Task: estimate the r²SCAN+rVV10 result for I4/mcm CuAl2(110) on Fm-3m HfO2(111) (remark: this method failed a lab check: work of separation).
Answer: ideal work of separation (W_sep) 0.882 J/m2

Task: estimate the r²SCAN+rVV10 result for HgInAlTe₄ in I-4.
Answer: per-atom electron population of the occupied Hg(5d) states 10, Hg 5d-band center vs. VBM (occupied states) -6.73 eV, per-atom electron population of the occupied In(5s) states 1.1, In 5s-band center vs. VBM (occupied states) -5.87 eV, per-atom electron population of the occupied In(5p) states 1.8 and per-atom electron population of the occupied Al(3p) states 1.9

Task: estimate the B1WC result for BeZn₅SSe₅ in Pm (under an applied pressure of 1.5 GPa).
Answer: calculated band gap 2.68 eV

Task: estimate the r²SCAN+rVV10 result for Tm12SbTe20 in P2/m (remark: 4f levels left out).
Answer: calculated band gap 0.00 eV

Task: estimate the r2SCAN meta-GGA result for PbZr₃O₇ in P2₁/m (remark: has imaginary modes).
Answer: phonon ω_min (imaginary modes negative) -39 cm⁻¹, max. phonon frequency 887 cm⁻¹ and maximum ωLO(Γ) 867 cm⁻¹

Task: estimate the evGW@r²SCAN result for In₄Al₂P₃Sb₂As in R3 ((10-10) in-plane biaxial strain of -2.25%, no out-of-plane cell relaxation).
Answer: calculated minimum vertical band gap 0.618 eV

Task: estimate the r2SCAN meta-GGA result for La3BeCrS7 in P63 (at 600 K).
Answer: a-axis phonon thermal conductivity κph 1.1 W m-1 K-1, κ_lat (b axis) 1.1 W m-1 K-1 and c-axis lattice thermal conductivity 1.9 W m-1 K-1

Q: What does r²SCAN+rVV10 give for CaInSe₂ in P4/mmm?
A: The ΔHf is -1.43 eV atom⁻¹.

Task: estimate the r²SCAN+rVV10 result for Ba₃Mg₂P₄ in C2/m.
Answer: Ba 5d contribution to N(EF) in states per eV per Ba atom 0.018 and P 3p contribution to N(EF) in states per eV per P atom 0.021

Q: What does r2SCAN meta-GGA give for MoFeB₂ in Amm2?
A: The Bader partial charge averaged over Mo sites is 0.82 e, the Bader partial charge averaged over Fe sites is 0.53 e and the Bader partial charge averaged over B sites is -0.67 e.

Q: What does r2SCAN meta-GGA give for Ir₃Si₄ in Pnma?
A: The elastic constant C44 is 114 GPa, the elastic constant C55 is 118 GPa and the elastic constant C66 is 78.8 GPa.

Q: What does r2SCAN meta-GGA give for La₆FeIn₂ in I4/mmm?
A: The La 5d contribution to N(EF) in states per eV per La atom is 0.64, the La 4f contribution to N(EF) in states per eV per La atom is 0.084, the Fe 3d contribution to N(EF) in states per eV per Fe atom is 0.26, the In 5s contribution to N(EF) in states per eV per In atom is 0.011 and the In 5p contribution to N(EF) in states per eV per In atom is 0.75.